Simulation summary

Within r2SCAN, Ca2MgBiN (space group P4/mmm) (T = 300 K) is found to have a frequency at 50% cumulative lattice thermal conductivity for 100 nm grains of 116 1/cm and a frequency at 90% cumulative lattice thermal conductivity for 100 nm grains of 291 1/cm.